First-principles data

When ErHg$_{2}$ in P6/mmm, hexagonal is calculated with DFT (r2SCAN), the E$_{form}$ is -0.46 eV per atom.